First-principles data

tantalum niobium oxide (TaNbO3) in Cm by DFT-LDA => unit cell volume 220.5 Å³, number of formula units Z 4, volume per atom 11.03 Å³
LuRuSi3 in Cmmm by r2SCAN meta-GGA => volume of the unit cell 332.8 Å³, number of formula units Z 4, volume per atom 16.64 Å³
Sc2SeS2 in Fddd by r2SCAN meta-GGA => conventional cell volume 1788 Å³, number of formula units Z 16
Bi4O2(SO4)S3 in P1 by r2SCAN+rVV10 => conventional cell volume (Z = 1) 246.0 Å³
Fe2MnGa in Fm-3m by HSEsol => unit cell volume 213.6 Å³, number of atoms in the cell 16
AlMgBO4 in Pnma by r2SCAN meta-GGA => unit-cell volume 242.2 Å³, number of formula units Z 4
LaRh3Ga2 intermetallic in P6/mmm by DFT (PBEsol) => unit cell volume (6 atoms) 102.8 Å³, volume per atom 17.14 Å³
α-Mg3Bi2 in P-3m1 by DFT (PBEsol) => unit cell volume 137.6 Å³, number of formula units Z 1, volume per atom 27.52 Å³
Li2Cr3S6 in C2/m by DFT (PBE) => cell volume (Z = 2) 363.7 Å³, volume per atom 16.53 Å³
In2SSeTe in Pm by rev-vdW-DF2 => conventional cell volume (10 atoms) 289.0 Å³
Zn3Cd3S5Te in P3m1 by r2SCAN meta-GGA => cell volume (12 atoms) 286.8 Å³
Ti5Nb3 intermetallic in P4/mmm by PET-OMAD-S (machine-learned potential) => cell volume V (8 atoms) 134.1 Å³, volume per atom 16.77 Å³